{"compound": "ScAl2N3", "space_group": "I-4m2", "method": "DFT-LDA", "unit cell volume [Å³]": 136.2, "number of atoms in the cell": 12, "volume per atom [Å³]": 11.35}
{"compound": "monoclinic scandium chromium fluoride (ScCrF₅)", "space_group": "P2₁/c, No. 14", "method": "r2SCAN+U", "unit cell volume [Å³]": 415.5, "number of formula units Z": 4}
{"compound": "trigonal strontium disilicide", "space_group": "P3̄m1, No. 164", "method": "PET-MAD-S 1.6 (machine-learned potential)", "unit cell volume [Å³]": 70.36, "number of atoms in the cell": 3, "volume per atom [Å³]": 23.45}
{"compound": "L12 HfRh₃", "method": "PET-OMat-S (machine-learned potential)", "unit cell volume (4 atoms) [Å³]": 61.08}
{"compound": "monoclinic scandium indium aluminum nitride (Sc₂InAl₃N₆)", "space_group": "Cm, No. 8", "method": "DFT (r2SCAN)", "unit cell volume [Å³]": 244.1, "number of formula units Z": 2}
{"compound": "NaCl-type sodium bromide", "method": "PBE+SOC", "unit cell volume [Å³]": 221.0, "number of atoms in the cell": 8}
{"compound": "orthorhombic tungsten niobium silicide (WNbSi₂)", "space_group": "Pmc2₁, No. 26", "method": "DFT (PBEsol)", "unit cell volume [Å³]": 116.8, "number of formula units Z": 2, "volume per atom [Å³]": 14.60}
{"compound": "YFeGa", "space_group": "P4/nmm", "method": "DFT (PBEsol)", "unit cell volume (Z = 2) [Å³]": 109.7, "volume per atom [Å³]": 18.29}
{"compound": "rhombohedral Na₂SnTeO₆", "space_group": "R3, No. 146", "method": "r2SCAN+D3(BJ)-ATM", "unit cell volume (hexagonal axes, Z = 3) [Å³]": 385.4}
{"compound": "tetragonal Hf-Rh-Ga compound HfRh₂Ga", "space_group": "I4/mmm, No. 139", "method": "DFT (PBEsol)", "unit cell volume (Z = 2) [Å³]": 121.0}
{"compound": "monoclinic HgCd₃SeTe₃", "space_group": "Cm, No. 8", "method": "PET-OMAD-S+D3(BJ) (machine-learned potential)", "unit cell volume [Å³]": 505.3, "number of formula units Z": 2, "volume per atom [Å³]": 31.58}
{"compound": "cubic ruthenium diselenide", "method": "BLYP", "unit cell volume (12 atoms) [Å³]": 230.5, "volume per atom [Å³]": 19.21}
{"compound": "trigonal Cd₃HgSe₂Te₂", "space_group": "P3m1, No. 156", "method": "SevenNet-l3i5+D3(BJ) (machine-learned potential)", "unit cell volume [Å³]": 254.7, "number of formula units Z": 1}
{"compound": "TaNbSe8I", "space_group": "I422", "method": "DFT (PBEsol)", "unit cell volume [Å³]": 1136, "number of atoms in the cell": 44}
{"compound": "tetragonal PbGeSi₁₄", "space_group": "P4̄2m, No. 111", "method": "DFT-LDA", "unit cell volume [Å³]": 333.4, "number of atoms in the cell": 16}
{"compound": "L12 Ni3Sn", "space_group": "Pm-3m", "method": "DFT (r2SCAN)", "unit cell volume [Å³]": 50.16, "number of formula units Z": 1}
{"compound": "triclinic ordered Ga₀.₅Al₀.₅AsO₄", "space_group": "P1̄, No. 2", "method": "DFT (r2SCAN)", "unit cell volume (24 atoms) [Å³]": 217.7}
{"compound": "monoclinic lithium scandium bismuth oxide (LiScBi₂O₇)", "space_group": "C2, No. 5", "method": "SevenNet-0 (machine-learned potential)", "unit cell volume [Å³]": 309.7, "number of formula units Z": 2}
{"compound": "ZnWN2", "space_group": "P63/mmc", "method": "DFT (PBEsol)", "unit cell volume [Å³]": 78.27, "number of atoms in the cell": 8}
{"compound": "tetragonal La-Ta-Ir compound LaTaIr", "space_group": "P4/nmm, No. 129", "method": "DFT (r2SCAN)", "unit cell volume (Z = 2) [Å³]": 142.6}
{"compound": "cubic Ag-Au-Sn compound AgAuSn", "space_group": "F4̄3m, No. 216", "method": "hybrid DFT (HSE06)", "unit cell volume (Z = 4) [Å³]": 269.6}
{"compound": "monoclinic Mg-La-Zn-In compound MgLaZn₂In", "space_group": "C2, No. 5", "method": "MACE-MPA-0 (machine-learned potential)", "unit cell volume (Z = 6) [Å³]": 689.6}
{"compound": "tetragonal thorium copper tin antimonide (ThCuSnSb)", "space_group": "P4/nmm, No. 129", "method": "DFT (r2SCAN)", "unit cell volume (Z = 2) [Å³]": 193.1}
{"compound": "cubic Nb-Pt compound NbPt₃", "space_group": "Pm3̄m, No. 221", "method": "DFT-LDA", "unit cell volume [Å³]": 60.32, "number of formula units Z": 1}